Simulation summary

## AlHf2Ir3 (space group P63/mmc)
r²SCAN results
total DOS at the Fermi energy calculated with SOC: 0.67 per eV per atom
cohesive energy with SOC: 6.78 eV per atom

## Ba2Ge3MgPt4 (space group P-4m2)
r²SCAN results
total DOS at the Fermi energy calculated with SOC: 0.55 per eV per atom

## AuTi3Zn2 (space group P4/mmm)
r²SCAN results
total DOS at the Fermi energy calculated with SOC: 0.52 per eV per atom

## Ba2BrSn (space group C2/m)
r2SCAN+rVV10 results
total DOS at the Fermi energy calculated with SOC: 0.08 per eV per atom